{"formula": "amorphous As26Ge6In6Se62", "xc": "r2SCAN with HSE06's shift", "remark": "a learned potential made the glass", "refractive index at 1550 nm": 2.795}
{"formula": "InPd2Ca2", "sg": "Cmmm, no. 65", "xc": "r²SCAN", "absorption of a small sphere in water (400 to 700 nm) [μm²/μm³]": 28, "absorption of a small sphere in water (700 to 1350 nm) [μm²/μm³]": 7.9}
{"formula": "Hf4ScP5", "sg": "R-3m, no. 166", "xc": "r²SCAN", "mean Bader basin volume (Sc) [Å³]": 10.5, "mean Bader basin volume (Hf) [Å³]": 13.2, "mean Bader basin volume (P) [Å³]": 23.3}
{"formula": "Ga2AuY5", "sg": "I4/mcm, no. 140", "xc": "r²SCAN", "resistivity times mean free path along worst axis [×10⁻¹⁶ Ω m²]": 44.1}
{"formula": "Cu2Li2SeTe", "sg": "P-6m2, no. 187", "xc": "WC", "remark": "doubtful: it relaxed to a cell whose proportions differ from the given one's by over 8%", "formation energy [eV per atom]": -0.47}
{"formula": "C15H13N5O", "sg": "P-1, no. 2", "xc": "r2SCAN+rVV10 shifted to the HSE06 gap", "refractive index at long wavelengths": 1.75, "electronic permittivity": 3.06, "refractive index at 589 nm": 1.78, "birefringence at long wavelengths": 0.136, "birefringence at 589 nm": 0.151, "Abbe number": 32}
{"formula": "C12H12N4O4Zn", "sg": "P-1, no. 2", "xc": "r2SCAN+rVV10", "elastic constant (C44) [GPa]": 7.6, "elastic constant (C55) [GPa]": 4.5, "elastic constant (C66) [GPa]": 6.7, "elastic constant (C14) [GPa]": -1.0, "elastic constant (C15) [GPa]": -0.3, "elastic constant (C16) [GPa]": 1.7}
{"formula": "glassy Ge37Ga15Sb6S42", "xc": "r2SCAN+D3", "remark": "a learned potential made the glass", "formation energy [eV/atom]": -0.246}